Calculated properties

## Cs2Er2PaS6 (space group No. 12)
r²SCAN+rVV10 results
me* (3° from a*): 1.1 m_0
electron mass transverse to that direction: 1.2 m_0

## Ca2FeVO6 (space group No. 14)
r²SCAN+U results
electron effective mass me* along the b direction: 1.6 m_0
me* (16° from a*): 2.3 m_0
electron effective mass me* at 16° from c: 5.3 m_0

## C4H9O3ReS (space group No. 19)
r²SCAN+rVV10 results
me* along a: 10 m_0
electron m* (∥ c): 20 m_0
electron effective mass me* along the b direction: 24 m_0

## ThAg2P2 (space group P-3m1)
r2SCAN results
effective mass of electrons in the (001) plane: 1.0 m_0
electron m* (∥ c): 0.51 m_0

## Mn2FeGaO6 (space group P1)
r²SCAN+U results
effective electron mass at 12° to the [1−1−1] direction: 0.98 m_0
effective electron mass at 15° to the [110] direction: 1.6 m_0
effective electron mass at 22° to the [1−11] direction: 3.4 m_0

## ordered KTe0.5Se1.5 (space group No. 14)
r²SCAN+rVV10 results
electron effective mass me* at 4° from c: 0.53 m_0
electron effective mass me* along the b direction: 1.1 m_0
me* (4° from a*): 3.5 m_0

## SrMnCl5 (space group No. 15)
r²SCAN+U+rVV10 results
effective electron mass at 5° to the [10−1] direction: 13 m_0
electron effective mass me* along the b direction: 21 m_0

## Ba2InO3Br (space group P4/nmm)
r2SCAN results
effective mass of electrons in the (001) plane: 0.31 m_0
electron m* (∥ c): 0.65 m_0